r2SCAN gives the 237Np Mössbauer spectrum of SrNp2F11 (space group Ibam, No. 72) an isomer shift against NpAl2 (Np) of -23 mm/s.
r2SCAN predicts that the 237Np Mössbauer spectrum of Cs2AgNpI6 (space group P-3m1, No. 164) has an isomer shift against NpAl2 (Np) of 28 mm/s.
r2SCAN predicts that the 237Np Mössbauer spectrum of RbSrNpCl6 (space group P-31c, No. 163) has an isomer shift against NpAl2 (Np) of 30 mm/s.
r²SCAN+rVV10 gives the 237Np Mössbauer spectrum of Ba4NpSe6 (space group R-3c, No. 167) an isomer shift against NpAl2 (Np) of 0.00 mm/s.